Compound	Symmetry	Case	Method	Remark	Result
La5Ni2Al3	Cmcm	neutral La vacancy, site 8g at 0.22 0.76 0.25, La-rich	r2SCAN	-	unrelaxed formation energy 2.00 eV; change of net moment 0.0 μB
rhombohedral NiPS3	No. 148	neutral missing S atom, S-rich	r²SCAN+rVV10	-	unrelaxed formation energy 1.96 eV; change of net moment 0.0 μB
YPdIn	P-62m	neutral Pd vacancy, site 1a at 0 0 0, Pd-rich	r2SCAN	-	unrelaxed formation energy 1.80 eV; change of net moment 0.0 μB
orthorhombic CH3CsN2O	No. 19	neutral missing H atom, site 4a at 0.16 0.23 0.44, H-rich	r²SCAN+rVV10	-	unrelaxed formation energy 2.13 eV; change of net moment 1 μB
Ta2V3Si	P63/mmc	neutral V vacancy, V-rich	r2SCAN	-	unrelaxed formation energy 2.85 eV; change of net moment 0.0 μB
tetragonal Pt5Fe4W	No. 123	neutral missing W atom, W-rich	r2SCAN	-	unrelaxed formation energy 1.28 eV; change of net moment 0.0 μB
chalcopyrite AlAgS2	-	neutral missing S atom, S-rich	r2SCAN	-	unrelaxed formation energy 4.49 eV; change of net moment 0.0 μB
HfPtSi	Pnma	neutral Hf vacancy, Hf-rich	r2SCAN	-	unrelaxed formation energy 3.95 eV; change of net moment 0.0 μB
hexagonal Hf3InN2	No. 194	neutral missing Hf atom, site 4f at 1/3 2/3 0.13, Hf-rich	r2SCAN	-	unrelaxed formation energy 2.93 eV
Sr3AlSb3	Cmce	neutral Al vacancy, Al-rich	r²SCAN+rVV10	-	unrelaxed formation energy 2.57 eV; change of net moment 0.9 μB
rhombohedral Ti8C5	No. 166	neutral missing Ti atom, site 6c at 0 0 0.24, Ti-rich	r2SCAN	-	unrelaxed formation energy 4.77 eV; change of net moment 0.0 μB
orthorhombic CuGeO3	-	neutral missing Ge atom, Ge-rich	r²SCAN+rVV10	-	unrelaxed formation energy 10.77 eV
orthorhombic Ni2GeSi	No. 31	neutral missing Ni atom, site 2a at 0 0.23 0, Ni-rich	r2SCAN	-	unrelaxed formation energy 1.87 eV; change of net moment 0.0 μB
Ti3GeC2 MAX phase	-	neutral missing C atom, C-rich	r2SCAN	-	unrelaxed formation energy 3.06 eV; change of net moment 0.0 μB
hexagonal WC	-	neutral missing W atom, W-rich	r2SCAN	-	unrelaxed formation energy 7.39 eV; change of net moment 0.0 μB
cubic Sc2Pt2O7	No. 227	neutral missing O atom, site 48f at 0.35 0.12 0.12, O-rich	r2SCAN	-	unrelaxed formation energy 3.64 eV; change of net moment 0.0 μB
cubic Pb4Au3Th3	No. 220	neutral missing Pb atom, Pb-rich	r2SCAN	ends as Au on Pb's site beside a vacancy of Au	unrelaxed formation energy 1.89 eV
X2-Y2SiO5	No. 15	neutral missing Y atom, site 8f at 0.04 0.24 0.47, Y-rich	r2SCAN	-	unrelaxed formation energy 16.50 eV; change of net moment 1 μB
monoclinic Cu2Ba2P2Te2O13	No. 15	neutral missing P atom, P-rich	r2SCAN	-	unrelaxed formation energy 15.72 eV; change of net moment 1 μB
rhombohedral Al6Ge5	No. 167	neutral missing Ge atom, site 18e at 0.35 0 0.25, Ge-rich	r2SCAN	-	unrelaxed formation energy 2.86 eV; change of net moment 0.0 μB
Lu2Ge2O7	P41212	neutral O vacancy, site 4a at 0.8 0.8 0, O-rich	r2SCAN	-	unrelaxed formation energy 4.49 eV; change of net moment 0.0 μB
cubic La2O3	-	neutral missing La atom, site 24d at 0.28 0 0.25, La-rich	r2SCAN	-	unrelaxed formation energy 15.08 eV; change of net moment 1 μB
tetragonal InMg2AgS4	No. 121	neutral missing S atom, S-rich	r2SCAN	-	unrelaxed formation energy 3.96 eV; change of net moment 0.0 μB